{"compound": "Ga4 In1 P3 Sb2", "space_group": "Imm2", "method": "MACE-MPA-0 (machine-learned potential)", "cell volume [Å³]": 505.0, "number of atoms in the cell": 20}
{"compound": "Co2 Ta1", "space_group": "Cmcm", "method": "DFT (r2SCAN)", "remark": "doubtful", "unit cell volume (24 atoms) [Å³]": 308.0}
{"compound": "C₆H₄FNO", "space_group": "P2₁", "method": "rVV10", "unit cell volume [Å³]": 257.5, "number of formula units Z": 2, "volume per atom [Å³]": 9.903}
{"compound": "Bi1 In1 Se1", "space_group": "P2₁/m", "method": "r2SCAN+D3(BJ)", "volume of the conventional unit cell [Å³]": 198.9, "number of formula units Z": 2}
{"compound": "Cd1 Mg2 Se2 Te1", "space_group": "Cmc2₁", "method": "DFT (r2SCAN)", "volume of the unit cell (24 atoms) [Å³]": 701.6}
{"compound": "Ag2 Au1 Ca1 Y2", "space_group": "I4mm", "method": "MACE-MPA-0 (machine-learned potential)", "unit cell volume [Å³]": 586.9, "number of formula units Z": 4, "volume per atom [Å³]": 24.45}
{"compound": "B4 Co2 Fe3 Ni3", "space_group": "Cm", "method": "MACE-MPA-0 (machine-learned potential)", "cell volume V (Z = 2) [Å³]": 212.2}
{"compound": "Lu1 O2 Sc1 Y6", "space_group": "Fm3̄m", "method": "MACE-MPA-0 (machine-learned potential)", "unit cell volume (Z = 4) [Å³]": 955.1}
{"compound": "Co1 Ni3 Pt2", "space_group": "Pm", "method": "DFT (PBEsol)", "cell volume [Å³]": 145.8, "number of formula units Z": 2, "volume per atom [Å³]": 12.15}
{"compound": "Pb2InO3F", "space_group": "P4/nmm", "method": "SevenNet-0 (machine-learned potential)", "cell volume (14 atoms) [Å³]": 235.7}
{"compound": "O1 Si1 Sr3", "space_group": "Imma", "method": "AM05", "conventional cell volume (Z = 4) [Å³]": 503.7, "volume per atom [Å³]": 25.18}
{"compound": "Al1 Cd1 Cu1 S3", "space_group": "C222₁", "method": "DFT (r2SCAN)", "conventional cell volume (24 atoms) [Å³]": 491.8}